L12 AgPt3 (space group Pm-3m)
functional: rev-vdW-DF2
cell volume V: 63.22 Å³
number of formula units Z: 1

orthorhombic LiNiN (lithium nickel nitride) (space group Pmc2_1)
functional: DFT (r2SCAN)
cell volume V: 76.44 Å³
number of formula units Z: 2

cubic Li3Au intermetallic (space group Fm-3m)
functional: MACE-MPA-0 (machine-learned potential)
cell volume V (16 atoms): 250.2 Å³
volume per atom: 15.64 Å³

orthorhombic Cs3AuSn2Sb2 (cesium gold tin antimonide) (space group Cmm2)
functional: DFT (r2SCAN)
cell volume V (16 atoms): 809.6 Å³

Fe2Ga3Al5 (space group P21)
functional: DFT (r2SCAN)
cell volume V: 601.6 Å³
number of formula units Z: 4

hexagonal BiTeF (space group P6_3mc)
functional: r2SCAN+D4
cell volume V: 163.1 Å³
number of atoms in the cell: 6

tetragonal ordered PdNi2Zn2.5Cd0.5 (space group I4/mmm)
functional: DFT-PBEsol
cell volume V (24 atoms): 305.7 Å³
volume per atom: 12.74 Å³

LiTaO2 (space group P63/mmc)
functional: DFT (r2SCAN)
cell volume V: 75.97 Å³
number of formula units Z: 2

Ti2CN (space group R-3m)
functional: PET-MAD-S 1.6 (machine-learned potential)
cell volume V (hexagonal axes): 118.4 Å³
number of atoms in the cell: 12
volume per atom: 9.869 Å³

wurtzite InSb (space group P6_3mc)
functional: PBE+D3(BJ)
cell volume V: 141.9 Å³
number of atoms in the cell: 4
volume per atom: 35.47 Å³

hexagonal SnSi4C7 (space group P-6)
functional: DFT (LDA)
cell volume V: 159.3 Å³
number of formula units Z: 1
volume per atom: 13.28 Å³

monoclinic ordered GaP0.875As0.125 (space group Cm)
functional: DFT-PBE
cell volume V (32 atoms): 677.7 Å³